GGA-PBEsol run on TaPt (space group Pm-3m, #221) finished: cell volume (Z = 1) = 33.11 Å³
r²SCAN run on Zr3O (space group Cmmm, #65) finished: cell volume = 142.3 Å³, number of atoms in the cell = 8
r²SCAN run on KMnCrSe2 (space group P3m1) finished: cell volume = 122.4 Å³, number of formula units Z = 1
r²SCAN run on LaFe2Ge2 (space group I4/mmm, #139) finished: cell volume = 183.2 Å³, number of atoms in the cell = 10
r²SCAN run on Cd2Si2SbAs3 (space group C2, #5) finished: cell volume = 407.2 Å³, number of formula units Z = 2
rVV10 run on BiS2 (space group P21) finished: cell volume = 300.4 Å³, number of atoms in the cell = 12
r²SCAN run on YRh4B4 (space group P42/nmc) finished: cell volume (Z = 2) = 209.0 Å³
r²SCAN run on Fe2CoGa4 (space group I4/mmm, #139) finished: cell volume (14 atoms) = 180.1 Å³
SevenNet-0 (machine-learned potential) run on W3Mo (space group Pmm2, #25) finished: cell volume = 130.9 Å³, number of formula units Z = 2
PET-OMAD-S (machine-learned potential) run on Mo3InTe3 (space group P6_3/m, #176) finished: cell volume = 345.7 Å³, number of formula units Z = 2
r²SCAN run on GeSiSe3 (space group Imma, #74) finished: cell volume = 516.6 Å³, number of atoms in the cell = 20
PET-OMat-S+D3(BJ) (machine-learned potential) run on BiSbSTe2 (space group C2/m) finished: cell volume (20 atoms) = 598.4 Å³
PET-MAD-S 1.6 (machine-learned potential) run on TaPt6Ge (space group P4/mmm, #123) finished: cell volume (8 atoms) = 124.1 Å³
r²SCAN run on GeRu2O5 (space group Pmn2_1, #31) finished: cell volume (80 atoms) = 820.8 Å³, volume per atom = 10.26 Å³
MACE-MPA-0 (machine-learned potential) run on Mg4PbSi (space group R3m, #160) finished: cell volume (hexagonal axes, Z = 3) = 434.7 Å³
GGA-PBEsol run on Zn4Te2SeS (space group P-42m, #111) finished: cell volume (8 atoms) = 193.8 Å³
PET-OMat-S (machine-learned potential) run on Al3BN4 (space group P3m1, #156) finished: cell volume = 76.26 Å³, number of atoms in the cell = 8
r²SCAN run on Fr4SbAs5 (space group Cm) finished: cell volume = 883.6 Å³, number of atoms in the cell = 20
r2SCAN+rVV10 run on TlCd2InBr6 (space group C2/c, #15) finished: cell volume = 1288 Å³, number of atoms in the cell = 40
r²SCAN run on SrAl2Te4 (space group I422, #97) finished: cell volume = 474.4 Å³, number of formula units Z = 2
vdW-DF3-opt2 run on CdHgSe2 (space group I-42d, #122) finished: cell volume (16 atoms) = 471.4 Å³, volume per atom = 29.47 Å³
r²SCAN run on TiO2 (space group P42/nmc) finished: cell volume = 58.96 Å³, number of atoms in the cell = 6
r²SCAN run on CaGeN (space group P-3m1) finished: cell volume (Z = 2) = 109.7 Å³
r²SCAN run on Cr4V16AsTe15 (space group Pm) finished: cell volume (Z = 1) = 781.2 Å³